With r²SCAN, we obtain for Na2Tl3Te3 in I-42m a unit-cell volume of 1016 Å³, a number of formula units Z of 4 and a volume per atom of 31.74 Å³.

With r²SCAN, we obtain for tetragonal Au$_2$MnAl in P4/mmm a volume of the unit cell (Z = 1) of 64.88 Å³.